Calculated properties

| Crystal | Space group | Method | Formation energy from the elements [eV atom⁻¹] |
|---|---|---|---|
| WPd5Cu4 | P4/mmm | PBEsol | -0.09 |
| CuHfRh | Cmcm | r2SCAN | -0.60 |
| AuGaY2 | P4/mmm | r2SCAN | -0.79 |
| HfPr3Sb5 | P63/mcm | r2SCAN | -1.10 |